Computed values

1. ScAlN2 (P4/mmm): PBEsol conventional cell volume 39.78 Å³, number of formula units Z 1
2. WMo2Te6 (P-6m2): rev-vdW-DF2 volume of the conventional unit cell 236.3 Å³, number of atoms in the cell 9
3. Ta5Ru (Cmmm): HSE06 unit cell volume 205.3 Å³, number of formula units Z 2, volume per atom 17.11 Å³
4. Na2HgTe (Fm-3m): r2SCAN+rVV10 unit cell volume 426.6 Å³, number of formula units Z 4
5. In (Pm-3m): PBEsol unit cell volume (1 atom) 27.16 Å³, volume per atom 27.16 Å³
6. honeycomb layered Na3Co2SbO6: r2SCAN+U conventional cell volume (Z = 2) 265.9 Å³, volume per atom 11.08 Å³
7. Cs2SnBr3I3 (R3m): r²SCAN volume of the conventional unit cell (hexagonal axes, 27 atoms) 1136 Å³
8. RbLuS2 (R-3m): r²SCAN volume of the conventional unit cell (hexagonal axes) 313.6 Å³, number of atoms in the cell 12, volume per atom 26.13 Å³
9. MgCdZnSe3 (P3m1): MACE-MPA-0 (machine-learned potential) unit cell volume (6 atoms) 162.1 Å³, volume per atom 27.01 Å³
10. Ru7Rh2 (P-31m): MS0 volume of the unit cell (Z = 1) 121.1 Å³, volume per atom 13.45 Å³
11. BaRuOsO6 (P2/m): r²SCAN conventional cell volume 271.6 Å³, number of formula units Z 2
12. RhPSe (P2_13): vdW-DF2 unit cell volume (Z = 4) 225.8 Å³
13. Ta2VBi (Pm): r2SCAN+rVV10 volume of the unit cell (80 atoms) 1708 Å³
14. TaVS5 (Pm): PET-MAD-S 1.6 (machine-learned potential) volume of the conventional unit cell 146.2 Å³, number of atoms in the cell 7
15. Tl2ZnSiTe4 (I-42m): r²SCAN unit cell volume (16 atoms) 501.6 Å³, volume per atom 31.35 Å³
16. Nb2Be3Al (R-3m): r²SCAN cell volume (hexagonal axes, 18 atoms) 228.6 Å³
17. Sb3Al2N3P2 (Cm): r²SCAN unit cell volume (Z = 2) 396.8 Å³, volume per atom 19.84 Å³
18. Ba2ZrSnO6 (P4/mmm): rigid-ion Morse (force field) conventional cell volume (10 atoms) 144.3 Å³, volume per atom 14.43 Å³
19. NaCl-type BaSe: PET-OMat-S+D3(BJ) (machine-learned potential) unit cell volume (Z = 4) 288.6 Å³, volume per atom 36.08 Å³
20. HfWSi (Pnma): r²SCAN unit cell volume (12 atoms) 197.3 Å³
21. Pb4MgS5 (R-3m): r2SCAN+rVV10 unit cell volume (hexagonal axes) 733.8 Å³, number of atoms in the cell 30
22. Ca5Au4Tl (P4/mmm): r²SCAN volume of the conventional unit cell 246.0 Å³, number of atoms in the cell 10
23. LiGeBiSe3 (Cm): PET-MAD-S 1.6 (machine-learned potential) cell volume (48 atoms) 1164 Å³
24. ZnSnGePAs (P1): HISS cell volume V (Z = 1) 108.4 Å³
25. TaMo6 (R-3m): OFR2 unit cell volume (hexagonal axes) 330.3 Å³, number of atoms in the cell 21
26. Co2MnSn (Fm-3m): PBE+D3 unit cell volume 208.2 Å³, number of atoms in the cell 16
27. CsTh4IrSi11 (P-6m2): r²SCAN cell volume V (34 atoms) 866.3 Å³
28. CaMnScO4 (C2): r2SCAN+U+rVV10 volume of the conventional unit cell (Z = 4) 314.7 Å³
29. Rb2ZrF4Cl2 (C2/m): r²SCAN volume of the conventional unit cell (Z = 2) 405.7 Å³, volume per atom 22.54 Å³
30. CoNiBe2 (P4/mmm): r²SCAN cell volume 34.24 Å³, number of formula units Z 1, volume per atom 8.560 Å³
31. Zr2Mo2C3 (R-3m): PET-OMat-S (machine-learned potential) volume of the unit cell (hexagonal axes, Z = 3) 274.7 Å³
32. Ca3EuGe2As4 (Cm): r²SCAN unit cell volume (20 atoms) 494.5 Å³, volume per atom 24.73 Å³